Simulation summary

Y₃ONS₂ [C2/m, no. 12], antisite O on the S sublattice, site 4i at 0.22 0 0.15
functional: r2SCAN with HSE06 band edges
zero-phonon energy for electron capture at a centre of charge +1: 2.99 eV
lattice reorganization energy λ (e⁻ capture, initial q = +1): 0.65 eV
mean energy of the phonons coupled to electron capture by a center of charge +1: 37 meV
lower-bound estimate of the Huang–Rhys parameter S for electron trapping in charge state +1: 17.4
classical nonradiative multiphonon (NMP) barrier for electron capture in charge state +1: 2.13 eV
luminescence band maximum for radiative capture of an electron by the defect with charge +1: 2.35 eV

AlSc₆As₂ [P-62m, no. 189]
functional: DFT-r2SCAN
imaginary part of the interband dielectric function at 0.5 eV: 32
imaginary part of the interband dielectric function at 0.75 eV: 24
imaginary part of the interband dielectric function at 1 eV: 16
imaginary part of the interband dielectric function at 1.25 eV: 16
imaginary part of the interband dielectric function at 1.5 eV: 22
imaginary part of the interband dielectric function at 2 eV: 18

PdWNb [P4/nmm, no. 129]
functional: DFT-r2SCAN
B0: 234 GPa

FeNiZnF₆ [P4₂nm, no. 102]
functional: r2SCAN+U
average Bader charge of Zn: 1.53 e
average Bader charge of Ni: 1.51 e
average Bader charge of Fe: 1.61 e
average Bader charge of F: -0.78 e

In₄AuPd₃Ba₂ [P-4m2, no. 115]
functional: DFT-r2SCAN
ρλ along the worst axis: 29.1 ×10⁻¹⁶ Ω m²

VH₂ (110)/SrS (100) interface, lattice match 2
functional: r2SCAN+rVV10
remark: this method failed a lab check: work of separation
work of separation W_sep: 1.46 J m⁻²

Pb₅Se₄Te [I4/m, no. 87]
functional: rVV10
ΔHf: -0.53 eV atom⁻¹

ThAg₂Na₂S₄ [C2/m, no. 12]
functional: DFT-r2SCAN
valence-band separation Ev1 − Ev2: 0.28 eV

Pt₃Rh₂Ni₄ [C2/m, no. 12]
functional: DFT-r2SCAN
μ_Rh: 0.90 Bohr magnetons

ZrTeHI [R3m, no. 160], isolated sheet, 2 layers
functional: rVV10
hole eff. mass (directional harmonic avg.): 0.808 m₀

BiBaSeS [R3m, no. 160]
functional: DFT-HSE06
remark: doubtful: it includes the strain energy of another functional's geometry
ΔHf: -1.06 eV atom⁻¹

Ni₂BeSi [P4/mmm, no. 123]
functional: PET-OMat-S (machine-learned potential)
B0: 186 GPa